Computed values

When Nb5N6 (P63/mcm) is calculated with r2SCAN, the Drude plasma frequency in the a direction is 2.6 eV and the c-axis plasma frequency is 3.2 eV.
We ran HSE06 on interstitial scandium (Sc_i) in Sc11Nb3O24 (P1) (remark: further charges may be stable) and found that its charge-state transition level (3+/2+) referenced to the VBM is 3.38 eV and its charge-state transition level (3+/2+) under the CBM is 1.14 eV.
When Hf6MnAs2 (P-62m) is calculated with PBEsol+SOC, the magnetization M is 0.12 Bohr magnetons per atom.
When amorphous Si58Y42 oxide is calculated with r2SCAN (remark: a learned potential made the glass), the calculated E_g including tail states is 4.724 eV.
When ScCrAsO6 (P4_2nm) is calculated with r2SCAN+U, the width of the fully spin-polarized energy window below the VBM is 0.12 eV and the energy separation between the spin-up and spin-down conduction band minima is 1.91 eV.
When Zr3Ti3Sn2Pb (P-62m) is calculated with PBEsol+DMFT, the long-time d-shell moment in the paramagnet (maximum over sites) is 0.186 Bohr magnetons, the largest instantaneous d-electron local moment is 1.678 Bohr magnetons and the quasiparticle mass enhancement factor m*/m_b is 1.165.
We ran r2SCAN on BaMg6Au4 (P-6m2) and found that its N(E_F) including spin-orbit coupling is 0.49 per eV per atom.
When Ti4ZnSi7 (I-4m2) is calculated with r2SCAN, the mean atomic volume is 14.3 Å³ per atom.